Simulation summary

| crystal | symmetry | functional | remark | result |
|---|---|---|---|---|
| ilmenite-type CoMnO₃ | - | r²SCAN+U | - | unit cell volume (hexagonal axes, Z = 6) 290.7 Å³; volume per atom 9.690 Å³ |
| Y6Ir3CoNi2Zn3 | Imm2 | PET-OMat-S (machine-learned potential) | - | unit cell volume (Z = 2) 583.6 Å³ |
| lanthanum palladium silicide (La₂Pd₆Si) | Immm, No. 71 | r2SCAN | - | unit cell volume (Z = 2) 338.9 Å³ |
| NiFeOF₃ | Pmn2₁, No. 31 | r²SCAN+U | - | unit cell volume 132.8 Å³; number of atoms in the cell 12; volume per atom 11.07 Å³ |
| cesium lutetium mercury telluride (CsLuHgTe₃) | Cmcm, No. 63 | r²SCAN+rVV10 | - | unit cell volume 860.2 Å³; number of formula units Z 4 |
| Cd₅ZnSe₄Te₂ | Cm, No. 8 | CAM-B3LYP | - | unit cell volume (24 atoms) 721.5 Å³; volume per atom 30.06 Å³ |
| intermetallic Cr₂RuIr₅ | I4/mmm, No. 139 | r2SCAN | doubtful | unit cell volume (16 atoms) 219.8 Å³; volume per atom 13.74 Å³ |
| CoPS | P2₁/c, No. 14 | PET-OMat-S (machine-learned potential) | - | unit cell volume (Z = 4) 163.2 Å³; volume per atom 13.60 Å³ |
| cubic RbPbI₃ | - | PET-OMAD-S (machine-learned potential) | - | unit cell volume (Z = 1) 242.4 Å³; volume per atom 48.49 Å³ |
| SbP | R3m | r²SCAN+D4 | - | unit cell volume (hexagonal axes, 6 atoms) 138.9 Å³ |
| gold tin germanide (Au₃Sn₂Ge₂) | C2/m, No. 12 | PET-OMat-S (machine-learned potential) | - | unit cell volume (Z = 2) 313.2 Å³ |
| AlB2-type HfB₂ | P6/mmm, No. 191 | PBE | - | unit cell volume 29.72 Å³; number of atoms in the cell 3; volume per atom 9.905 Å³ |
| In₂Ga₂NAs₃ | R3m, No. 160 | PBEsol | - | unit cell volume (hexagonal axes) 537.3 Å³; number of atoms in the cell 24; volume per atom 22.39 Å³ |
| TiNbZn | Fmm2 | r2SCAN | - | unit cell volume (Z = 4) 197.0 Å³ |
| GaAl2PAs2 | P3m1 | PBEsol | - | unit cell volume (Z = 1) 131.9 Å³ |
| AgCO₂ | P2₁/c, No. 14 | r²SCAN+D4 | - | unit cell volume (16 atoms) 188.8 Å³ |
| intermetallic Nb₄NiRu₅ | C2/m, No. 12 | r2SCAN | - | unit cell volume 302.6 Å³; number of formula units Z 2 |
| Cd4SnS5 | I4/mmm | MACE-MPA-0 (machine-learned potential) | - | unit cell volume (20 atoms) 432.4 Å³; volume per atom 21.62 Å³ |
| ScOCl | Pmmn, No. 59 | r2SCAN | - | unit cell volume (6 atoms) 115.2 Å³ |
| Sc2C | P-3m1 | r2SCAN | - | unit cell volume 54.13 Å³; number of formula units Z 1 |
| cesium lithium sulfide (CsLi₃S₂) | P3̄m1, No. 164 | r2SCAN | - | unit cell volume (6 atoms) 195.4 Å³ |
| Zn₃SeTe₂ | C2/c, No. 15 | r2SCAN | - | unit cell volume (Z = 4) 542.0 Å³ |
| intermetallic Ti₆Fe₇Zn₅ | P6₃/mmc, No. 194 | r2SCAN | - | unit cell volume 499.7 Å³; number of formula units Z 2 |
| intermetallic FeCoPtNi₅ | Pmm2, No. 25 | EAM (force field) | - | unit cell volume (Z = 1) 89.88 Å³; volume per atom 11.23 Å³ |
| Nb5Ir | Cmmm | MS-B86bl | - | unit cell volume 204.1 Å³; number of formula units Z 2 |
| intermetallic RuIr₃ | Pm3̄m, No. 221 | SevenNet-0 (machine-learned potential) | - | unit cell volume (4 atoms) 57.62 Å³ |
| Heusler AuAgZn₂ | - | BLYP | - | unit cell volume (16 atoms) 279.6 Å³ |
| YIF₈ | P2₁, No. 4 | r²SCAN+rVV10 | - | unit cell volume (80 atoms) 1218 Å³ |
| La₂PdCdSb₂O₂ | P4̄m2, No. 115 | MACE-MPA-0 (machine-learned potential) | - | unit cell volume (8 atoms) 173.9 Å³ |
| Pt₄S₇Te | R3m, No. 160 | PBEsol | - | unit cell volume (hexagonal axes, 36 atoms) 773.1 Å³ |
| indium niobium oxide (InNbO₄) | Cmcm, No. 63 | MACE-MPA-0 (machine-learned potential) | - | unit cell volume (24 atoms) 377.0 Å³ |
| intermetallic ZrPdSn | Pnma, No. 62 | r2SCAN | doubtful: it relaxed to a cell whose proportions differ from the given one's by over 8% | unit cell volume (12 atoms) 238.1 Å³; volume per atom 19.85 Å³ |